We ran PBEsol on Ba2H2Se [I4/mmm] (-1% biaxial strain parallel to (100)) and found that its lowest Γ-point phonon frequency excluding acoustic modes (imaginary reported as negative) is 74.61 cm^-1.

When NiPd2Ta [P4/mmm] is calculated with HSE12s, the lowest Γ-point phonon frequency excluding acoustic modes (imaginary reported as negative) is 103.6 cm^-1.

When F2GaO8P2Sr2 [P21/c] (+1.5% biaxial strain parallel to (001)) is calculated with PBEsol, the lowest Γ-point phonon frequency excluding acoustic modes (imaginary reported as negative) is 58.60 cm^-1.

When AgInY6Zn4 [I4/mmm] is calculated with r2SCAN, the lowest Γ-point phonon frequency excluding acoustic modes (imaginary reported as negative) is 38.76 cm^-1.

When AuPdPtTi [I-4m2] is calculated with EAM (force field), the lowest Γ-point phonon frequency excluding acoustic modes (imaginary reported as negative) is 98.05 cm^-1.

We ran PBEsol on Ag2CaIn [Fm-3m] (1.5 GPa) and found that its lowest Γ-point phonon frequency excluding acoustic modes (imaginary reported as negative) is 75.90 cm^-1.

We ran rev-vdW-DF2 on WTaTiC3 [P-6] and found that its lowest Γ-point phonon frequency excluding acoustic modes (imaginary reported as negative) is 93.50 cm^-1.

We ran HSE06 on A15 Nb3Rh (+1.5% biaxial strain parallel to (001)) and found that its lowest Γ-point phonon frequency excluding acoustic modes (imaginary reported as negative) is 103.1 cm^-1.

We ran PBEsol on BeS4TeZn4 [R3m] and found that its lowest Γ-point phonon frequency excluding acoustic modes (imaginary reported as negative) is 36.17 cm^-1.

We ran r2SCAN on BaBiIO2 [I4mm] ([100], [001] shear strain component = +4.5%) and found that its lowest Γ-point phonon frequency excluding acoustic modes (imaginary reported as negative) is 52.80 cm^-1, its direction-averaged optical dielectric constant is 5.088 and its static refractive index n(0) averaged over directions is 2.256.

We ran SevenNet-0 (machine-learned potential) on O12Pb2Y5 [C2/m] and found that its lowest Γ-point phonon frequency excluding acoustic modes (imaginary reported as negative) is 67.11 cm^-1.

When Sn3Ge2C [I-4m2] (+2% uniaxial strain along [001]) is calculated with PBEsol, the lowest Γ-point phonon frequency excluding acoustic modes (imaginary reported as negative) is 44.47 cm^-1.

We ran PBEsol on MgLa2SiO6 [R-3] and found that its lowest Γ-point phonon frequency excluding acoustic modes (imaginary reported as negative) is 40.12 cm^-1, its direction-averaged optical dielectric constant is 4.741, its static refractive index n(0) averaged over directions is 2.178 and its ne − no is -0.022.

We ran r2SCAN on NbO4Y [P2/c] and found that its lowest Γ-point phonon frequency excluding acoustic modes (imaginary reported as negative) is 138.7 cm^-1, its isotropic average of the lattice thermal conductivity tensor at room temperature is 6.999 W/m-K and its κl,avg (300 K, no isotope scattering) is 7.002 W/m-K.

When Fe3SiTe2 [P63/mmc] is calculated with rVV10, the lowest Γ-point phonon frequency excluding acoustic modes (imaginary reported as negative) is 17.55 cm^-1.

We ran r2SCAN on AsGa2InP2 [I-4m2] (1.5 GPa) and found that its lowest Γ-point phonon frequency excluding acoustic modes (imaginary reported as negative) is 73.34 cm^-1, its isotropic average of the lattice thermal conductivity tensor at room temperature is 37.99 W/m-K, its κL (⊥ c, 300 K) is 41.24 W/m-K and its κl,avg (300 K, no isotope scattering) is 38.80 W/m-K.